First-principles data

At the HSE06 hybrid DFT level, the orthorhombic RbF·H$_{2}$O(0 1 1) surface in Pnma (top layer H, then O, H and Rb, from the bulk band edges) shows a surface EA of -0.4 eV.
According to HSE06 hybrid DFT, the (111) surface of SrPdO3 in C2221 (ending in O over SrO, from the bulk band edges) has a surface EA of 3.6 eV.
According to r2SCAN meta-GGA, the chalcopyrite silver thioaluminate(1 1 0) surface (top layer S, then AgAl, from the bulk band edges) has a surface EA of 3.9 eV.
According to r2SCAN meta-GGA, the orthorhombic AlInN$_{2}$(0 1 0) surface in Pmc2$_{1}$ (top layer InN, then Al, from the bulk band edges) has a surface EA of 3.7 eV.
At the MS1 level, a sheet of TiCl2 in Fmm2 (1 layer) shows a surface EA of 3.1 eV.
According to rVV10, a sheet of SbSeCl in R-3m (3 layers) (remark: doubtful) has a surface EA of 5.7 eV.
At the HSE06 hybrid DFT level, the orthorhombic CdMgTe$_{2}$(0 0 1) surface in Amm2 (top layer a half-occupied layer of Mg, then 2 Te, from the bulk band edges) shows a surface EA of 2.7 eV.
At the r2SCAN+SOC level, the (001) surface of TiSe2 in Fd-3m (12.6 Å film) shows a surface EA of 5.6 eV.
According to r2SCAN meta-GGA, the tetragonal Ti$_{2}$Sr$_{3}$O$_{5}$F$_{4}$(1 0 0) surface in I4/mmm (top layer Ti2Sr3O5F4, then Ti2Sr3O5F4, from the bulk band edges) has a surface EA of 3.3 eV.
According to r2SCAN meta-GGA, the rock salt scandium(III) nitride(2 1 0) surface (top layer ScN, then ScN, from the bulk band edges) has a surface EA of 3.3 eV.
At the HSE06 hybrid DFT level, the (010) surface of MgSeO3·2H2O in P21/c (ending in H (out of OH) over H, O (out of MgSeOH), O, O, MgSeH (out of MgSeOH), O, O (out of OH) and H, from the bulk band edges) shows a surface EA of 1.6 eV.
At the HSE06 hybrid DFT level, the weberite-type NbGd$_{3}$O$_{7}$(0 1 1) surface in Cmcm (top layer O, then 2 O, from the bulk band edges) shows a surface EA of 2.7 eV.